First-principles data

Task: estimate the DFT (r2SCAN) result for Cr<sub>2</sub>BiTe<sub>6</sub> in P-31m, no. 162 (magnetic ordering: ferromagnetic).
Answer: density of states within about 0.4 eV of the Fermi level 0.479 states/eV per atom, spin polarisation near the Fermi level 1.77 % and largest spin moment on one atom 2.761 μB

Task: estimate the HSE03 result for a neutral Pt-site vacancy (V<sub>Pt</sub>) (next to 6 Se) in Pt<sub>3</sub>Se<sub>4</sub> in R-3m, no. 166 (28 atoms per supercell).
Answer: density of states within about 0.4 eV of the Fermi level 0.358 states/eV per atom

Task: estimate the DFT (PBEsol) result for SrMnRhAs2 in F222.
Answer: density of states within about 0.4 eV of the Fermi level 0.586 states/eV per atom, shear modulus (Hill average) 31.82 GPa, Young's modulus (Hill average) 83.58 GPa, largest spin moment on one atom 2.249 μB, Poisson's ratio (Hill average) 0.313 and longitudinal speed of sound in a polycrystal 4.115 km/s

Q: What does DFT (PBEsol) give for Ba<sub>3</sub>MnSb<sub>2</sub>O<sub>6</sub> in P-3, no. 147?
A: The density of states within about 0.4 eV of the Fermi level is 0.199 states/eV per atom, the spin polarisation near the Fermi level is 18.69 % and the largest spin moment on one atom is 3.848 μB.